Computed values

Q: What does DFT (LDA) give for Ta substituting for La in tetragonal LaVO4 (I41/amd) (1 in 6)?
A: The net spin magnetisation per cell is 1.925 μB and the max. atomic spin moment m$_s$ is 0.675 μB.

Q: What does DFT-PBEsol give for Au$_\text{Ta}$ in NiTa$_2$O$_6$ (nickel tantalate) (P4$_2$/mnm) (1 of 8 replaced)?
A: The net spin magnetisation per cell is 8 μB and the max. atomic spin moment m$_s$ is 1.557 μB.

Task: estimate the hybrid DFT (HSE06) result for a neutral F interstitial in Cu6CrO8 (Fm-3m) (30-atom cell) (remark: doubtful).
Answer: net spin magnetisation per cell 4.113 μB and max. atomic spin moment m$_s$ 2.348 μB

Q: What does DFT (r2SCAN) give for Ge$_\text{B}$ in AlBN$_2$ (P3m1) (1 of 9 replaced)?
A: The net spin magnetisation per cell is 0.999 μB and the max. atomic spin moment m$_s$ is 0.194 μB.

Task: estimate the DFT-PBEsol result for v$_\text{Mg}^{0}$ in FeLiMgO$_3$ (C2) (36-atom simulation cell).
Answer: net spin magnetisation per cell 2 μB and max. atomic spin moment m$_s$ 3.686 μB

Q: What does DFT-PBEsol give for As$_\text{W}$ in wolframite-type magnesium tungstate (P2/c) (1 of 8 replaced)?
A: The net spin magnetisation per cell is 1 μB and the max. atomic spin moment m$_s$ is 0.287 μB.

Task: estimate the DFT (r2SCAN) result for Sb$_\text{Pt}$ in L12 MnPt$_3$ (1 of 24 replaced) (remark: doubtful).
Answer: net spin magnetisation per cell 36.14 μB

Q: What does TASK give for Te$_\text{Br}$ in BaBrH$_5$O$_3$ (P4/nmm) (1 of 4 replaced)?
A: The net spin magnetisation per cell is 0.998 μB and the max. atomic spin moment m$_s$ is 0.492 μB.

Q: What does DFT (r2SCAN) give for v$_\text{As}^{0}$ (site 1 of 4) in As$_4$BGa$_4$Sb (R3m) (40-atom simulation cell) (remark: doubtful: the moment doesn't fit the electron count, so bands are partly filled on this k-mesh)?
A: The net spin magnetisation per cell is 0.670 μB and the max. atomic spin moment m$_s$ is 0.064 μB.

Q: What does rVV10 give for Te$_\text{At}$ in AtBiS (P2$_1$/m) (1 of 8 replaced) (remark: doubtful: the moment doesn't fit the electron count, so bands are partly filled on this k-mesh)?
A: The net spin magnetisation per cell is 0.629 μB and the max. atomic spin moment m$_s$ is 0.189 μB.

Q: What does SOGGA give for Hf$_\text{Sc}$ (site 1 of 2) in O$_5$Sc$_2$Ti (Cmc2$_1$) (1 of 12 replaced)?
A: The net spin magnetisation per cell is 1.002 μB and the max. atomic spin moment m$_s$ is 0.445 μB.

Task: estimate the DFT-PBEsol result for v$_\text{Gd}^{0}$ (site 1 of 4) in Ba$_3$Gd$_4$O$_9$ (R3) (32-atom simulation cell).
Answer: net spin magnetisation per cell 46 μB and max. atomic spin moment m$_s$ 6.825 μB